First-principles data

Within r2SCAN+rVV10, Ba$_{2}$MnHfSe$_{5}$ in Cmc2$_{1}$ is found to have a rms displacement at 298 K (Hf, a) of 0.103 Å, a rms displacement at 298 K (Hf, b) of 0.100 Å, a rms displacement at 298 K (Hf, c) of 0.110 Å, a rms displacement at 298 K (Se, a) of 0.099 Å, a rms displacement at 298 K (Se, b) of 0.105 Å and a rms displacement at 298 K (Se, c) of 0.112 Å.

Within r2SCAN+rVV10, Y$_{4}$GeTe$_{4}$ in C2/m is found to have a rms displacement at 298 K (Te, a) of 0.093 Å, a rms displacement at 298 K (Te, b) of 0.093 Å and a rms displacement at 298 K (Te, c) of 0.093 Å.

Within r2SCAN+rVV10, SiSeS in P2$_{1}$/c is found to have a rms displacement at 298 K (S, a) of 0.156 Å, a rms displacement at 298 K (S, b) of 0.148 Å and a rms displacement at 298 K (S, c) of 0.148 Å.

Within r²SCAN, Al$_{4}$SiC$_{4}$ in P6$_{3}$mc is found to have a rms displacement at 298 K (Al, c) of 0.063 Å, a rms displacement at 298 K (Al, perpendicular to c) of 0.062 Å, a rms displacement at 298 K (Si, c) of 0.053 Å, a rms displacement at 298 K (Si, perpendicular to c) of 0.055 Å, a rms displacement at 298 K (C, c) of 0.060 Å and a rms displacement at 298 K (C, perpendicular to c) of 0.060 Å.

Within r2SCAN+rVV10, BaLaTe$_{4}$ in C2/m is found to have a rms displacement at 298 K (Te, a) of 0.127 Å, a rms displacement at 298 K (Te, b) of 0.108 Å and a rms displacement at 298 K (Te, c) of 0.123 Å.

alpha-CaAlF5 in C2/c was studied in r²SCAN, where its rms displacement at 298 K (F, a) equals 0.125 Å, its rms displacement at 298 K (F, b) equals 0.123 Å and its rms displacement at 298 K (F, c) equals 0.119 Å.

YVF$_{7}$ in P2$_{1}$/c was studied in r2SCAN+U, where its rms displacement at 298 K (F, a) equals 0.116 Å, its rms displacement at 298 K (F, b) equals 0.118 Å and its rms displacement at 298 K (F, c) equals 0.116 Å.

Within r2SCAN+rVV10, La3HfSb5 in P63/mcm is found to have a rms displacement at 298 K (La, c) of 0.086 Å, a rms displacement at 298 K (La, perpendicular to c) of 0.092 Å, a rms displacement at 298 K (Hf, c) of 0.076 Å, a rms displacement at 298 K (Hf, perpendicular to c) of 0.081 Å, a rms displacement at 298 K (Sb, c) of 0.088 Å and a rms displacement at 298 K (Sb, perpendicular to c) of 0.087 Å.

Within r²SCAN, Ti$_{2}$Ni$_{2}$Sn in P4$_{2}$/mnm is found to have a rms displacement at 298 K (Ti, c) of 0.072 Å, a rms displacement at 298 K (Ti, perpendicular to c) of 0.074 Å, a rms displacement at 298 K (Ni, c) of 0.077 Å, a rms displacement at 298 K (Ni, perpendicular to c) of 0.069 Å, a rms displacement at 298 K (Sn, c) of 0.074 Å and a rms displacement at 298 K (Sn, perpendicular to c) of 0.066 Å.

MgSnSe2 in R-3m was studied in r²SCAN, where its rms displacement at 298 K (Mg, c) equals 0.119 Å, its rms displacement at 298 K (Mg, perpendicular to c) equals 0.120 Å, its rms displacement at 298 K (Sn, c) equals 0.145 Å, its rms displacement at 298 K (Sn, perpendicular to c) equals 0.122 Å, its rms displacement at 298 K (Se, c) equals 0.114 Å and its rms displacement at 298 K (Se, perpendicular to c) equals 0.110 Å.

Within r²SCAN, Ba$_{3}$CaRhO$_{6}$ in R$\bar{3}$c is found to have a rms displacement at 298 K (Ba, c) of 0.081 Å, a rms displacement at 298 K (Ba, perpendicular to c) of 0.080 Å, a rms displacement at 298 K (Ca, c) of 0.070 Å, a rms displacement at 298 K (Ca, perpendicular to c) of 0.079 Å, a rms displacement at 298 K (Rh, c) of 0.058 Å and a rms displacement at 298 K (Rh, perpendicular to c) of 0.062 Å.

Within r2SCAN+U, Y2Be2FeSi2O10 in P21/c is found to have a rms displacement at 298 K (Fe, a) of 0.067 Å, a rms displacement at 298 K (Fe, b) of 0.076 Å, a rms displacement at 298 K (Fe, c) of 0.063 Å, a rms displacement at 298 K (Si, a) of 0.056 Å, a rms displacement at 298 K (Si, b) of 0.057 Å and a rms displacement at 298 K (Si, c) of 0.055 Å.